Task: estimate the r2SCAN meta-GGA result for K2OsNCl5 in Pnma.
Answer: unit cell volume 898.6 Å³ and number of formula units Z 4

Q: What does r2SCAN+rVV10 give for malayaite (SnCaSiO5)?
A: The cell volume V (32 atoms) is 387.8 Å³ and the volume per atom is 12.12 Å³.

Task: estimate the r2SCAN+rVV10 result for BiRuO7Se in P-3.
Answer: unit-cell volume 288.6 Å³ and number of atoms in the cell 20

Q: What does r2SCAN meta-GGA give for Na3Y3ZrS8 in R-3m?
A: The conventional cell volume (hexagonal axes) is 1066 Å³, the number of atoms in the cell is 45 and the volume per atom is 23.69 Å³.